{"compound": "B2Cs2O6Zr", "space_group": "R-3m", "method": "optB86b-vdW", "unit cell volume (hexagonal axes) [Å³]": 509.5, "number of atoms in the cell": 33, "volume per atom [Å³]": 15.44}
{"compound": "dicobalt phosphide", "space_group": "Fm-3m", "method": "r2SCAN+rVV10", "unit cell volume (Z = 4) [Å³]": 132.2}
{"compound": "rhodium(III) sulfide", "space_group": "Pbcn", "method": "revPBE+D3", "unit cell volume (Z = 4) [Å³]": 304.2, "volume per atom [Å³]": 15.21}
{"compound": "CaLaSn", "space_group": "P4/nmm", "method": "r²SCAN", "unit cell volume (Z = 2) [Å³]": 199.7}
{"compound": "Sc3ZrCu4", "space_group": "Im-3m", "method": "r²SCAN", "unit cell volume [Å³]": 273.0, "number of formula units Z": 2, "volume per atom [Å³]": 17.06}
{"compound": "B2Ir5PSc2", "space_group": "P4/mbm", "method": "r²SCAN", "unit cell volume [Å³]": 262.8, "number of formula units Z": 2}
{"compound": "Ba3Ir2O9", "space_group": "R3m", "method": "r²SCAN", "unit cell volume (hexagonal axes) [Å³]": 628.7, "number of formula units Z": 3}
{"compound": "Ba2PbTi3O9", "space_group": "Cmm2", "method": "LDA+U", "remark": "doubtful: this method may have relaxed the cell to another structure than the given one", "unit cell volume (30 atoms) [Å³]": 368.5, "volume per atom [Å³]": 12.28}
{"compound": "titanium dioxide", "space_group": "Fd-3m", "method": "PBEsol", "unit cell volume (Z = 8) [Å³]": 580.9}
{"compound": "ordered Ca2MgS0.5Se2.5", "space_group": "C2/m", "method": "LDA", "unit cell volume [Å³]": 547.6, "number of atoms in the cell": 24}
{"compound": "KBiNb2O6", "space_group": "P4mm", "method": "PBEsol", "unit cell volume [Å³]": 132.3, "number of atoms in the cell": 10}
{"compound": "O5PdRuY", "space_group": "P2_1/c", "method": "HSE06", "unit cell volume (Z = 4) [Å³]": 378.6}